DFT results

Sr2Sb2O7 [Imma] was studied in HSEsol, where its cell volume per atom equals 13.3 Å3/atom.
Electrons in HfPtSr2O6 [C2/m] was studied in HSE06 + SOC, where its maximum power factor per unit relaxation time (PF/τ) at 300 K equals 24 ×10¹⁰ W/(m K² s), its maximum power factor per unit relaxation time (PF/τ) at 600 K equals 55 ×10¹⁰ W/(m K² s) and its maximum power factor per unit relaxation time (PF/τ) at 900 K equals 87 ×10¹⁰ W/(m K² s).
AlTa3B8 [P6/mmm] was studied in Eliashberg theory (on r2SCAN's linear response, with PBEsol's spin-orbit correction), where its Sommerfeld coefficient γ (r2SCAN, SOC-corrected where applicable) equals 10.42 mJ/(mol K²), its anisotropic Eliashberg Tc (r2SCAN, with any spin-orbit correction) equals 4.9 K, its EPC constant λ equals 0.63, its r2SCAN superconducting transition temperature from isotropic Eliashberg theory including any spin-orbit correction equals 4.6 K, its r2SCAN pairing gap variation over the Fermi surface, with spin-orbit correction if any equals 32 % and its r2SCAN London penetration depth λL in the clean limit, including any SOC correction equals 43 nm.
Within r²SCAN, Ir5RuNb6 [C2/m] is found to have a Re εr at 633 nm wavelength of 17 and an imaginary part of the relative permittivity at 633 nm of 27.
Within HSE06 + SOC, Bi2BaSe4 [Cmcm] is found to have a Seebeck coefficient Sc of the undoped material at 600 K of -49 μV/K and a Seebeck coefficient Sc of the undoped material at 900 K of -16 μV/K.
SnPtCa2O6 [P2_1/c] was studied in r²SCAN, where its conduction-band effective mass along b equals 1.2 m_e, its CB effective mass me* at 19° from the a* direction equals 1.6 m_e and its electron m* at 19° relative to the c axis equals 1.7 m_e.
Zn3Mg2S2Te3 [R3m] (uniaxially strained by -2% along [1-100]) was studied in r²SCAN, where its calculated lowest direct bandgap equals 1.036 eV.
Within the study of doping limits (r2SCAN, against HSE06's band edges), Au2SrBa4O8 [I4/mmm] is found to have an n-type dopability limit below the conduction-band minimum (CBM) of 1.53 eV and an E_pin(p-type) − E_VBM of 0.54 eV.